DFT results

orthorhombic MgRuGa (Pmmm) was studied in SG4, where its unit cell volume equals 53.84 Å³, its number of atoms in the cell equals 3 and its volume per atom equals 17.95 Å³. Within GAM, tetragonal Ta3Ga (P4/mmm) is found to have a unit cell volume of 69.25 Å³ and a number of atoms in the cell of 4. Na2UI6 (R-3) was studied in r²SCAN+D3(BJ) (remark: doubtful: the run may have ended in a false, metastable or unconverged electronic or spin state), where its unit cell volume (hexagonal axes) equals 1079 Å³ and its number of formula units Z equals 3. Within GGA-PBEsol, AgLiCl2 (R-3m) is found to have a unit cell volume (hexagonal axes, 12 atoms) of 222.6 Å³. Ti2FeIr2PdAl2 (P-4m2) was studied in r²SCAN, where its unit cell volume equals 111.9 Å³ and its number of atoms in the cell equals 8. Within r²SCAN+rVV10+SOC, Cu8In (I4/mmm) is found to have a unit cell volume of 222.1 Å³, a number of formula units Z of 2 and a volume per atom of 12.34 Å³. Within TM, tetragonal Ti4O5 (I4/m) is found to have a unit cell volume (Z = 2) of 182.0 Å³ and a volume per atom of 10.11 Å³. cubic Sr3SnSe (Pm-3m) was studied in HSE, where its unit cell volume equals 194.3 Å³ and its number of atoms in the cell equals 5.